{"compound": "KMgNiIO6", "space_group": "P312", "method": "r2SCAN", "E above hull [meV/atom]": 11, "atomisation energy per atom [eV atom⁻¹]": 3.92, "calculated density [g cm⁻³]": 3.79, "formation energy per atom including spin-orbit coupling [eV atom⁻¹]": -1.364}
{"compound": "LiSbAs₂", "space_group": "I4̄2d", "method": "PBEsol", "calculated Eg [eV]": 0.51}
{"compound": "Sn₂Te₃", "space_group": "R3̄m", "system": "(0001) in-plane biaxial strain of +3.6%", "method": "r²SCAN+rVV10", "DOS within ~0.2 eV of EF [states/eV per atom]": 0.466, "average in-plane stress (σxx + σyy)/2 (tensile > 0) [GPa]": 1.522}
{"compound": "Cs₂TlInO₄", "space_group": "P2/m", "method": "PBEsol", "conduction-band effective mass [m_0]": 0.29}
{"compound": "AgSnSbS₄", "space_group": "Imma", "system": "electrons", "method": "HSE06 + SOC", "(S²σ/τ)_max at T = 300 K [×10¹⁰ W/(m K² s)]": 3.0, "(S²σ/τ)_max at T = 600 K [×10¹⁰ W/(m K² s)]": 11, "(S²σ/τ)_max at T = 900 K [×10¹⁰ W/(m K² s)]": 21}
{"compound": "Pd₆InAs", "space_group": "P4/mmm", "method": "r2SCAN", "4s-projected electron count per As site in the occupied bands": 1.7, "arsenic 4s band centre (filled states only, Fermi level at zero) [eV]": -11.33, "4p-projected electron count per As site in the occupied bands": 3.2, "arsenic 4p band centre (filled states only, Fermi level at zero) [eV]": -4.97}
{"compound": "C₇H₈Br₃N", "space_group": "P2₁/c", "method": "r²SCAN + SOC", "valence-band spin splitting [meV]": 0.00, "spin-splitting coefficient αVB [eV Å]": 0.00, "SOC-induced conduction-band spin splitting [meV]": 0.00, "spin-splitting coefficient αCB [eV Å]": 0.00}
{"compound": "SrGdCrO₄", "space_group": "I4mm", "method": "r²SCAN+U", "total magnetic moment per atom [μB per atom]": 0.00}
{"compound": "La₅SbTe₄", "space_group": "I4/mmm", "method": "r²SCAN+rVV10", "volume per atom [Å³/atom]": 33.9}
{"compound": "BiSb₃Te₆", "space_group": "R3̄m", "system": "Bi diffusion via vacancies, ion charge: 3, path: the easiest", "method": "r²SCAN+rVV10 on a learned potential's paths", "diffusion barrier along a path using only the mobile ion's own lattice sites [eV]": 1.80}
{"compound": "dysprosium oxytelluride (Dy₂O₂Te)", "space_group": "I4/mmm", "method": "HSE06", "Seebeck coefficient α at 900 K without doping [uV/K]": 546}
{"compound": "La₂SnTe", "space_group": "R3̄m", "method": "r²SCAN+rVV10", "small-sphere absorption in water over the 400–700 nm range [μm²/μm³]": 16, "small-sphere absorption in water over the 700–1350 nm range [μm²/μm³]": 6.9}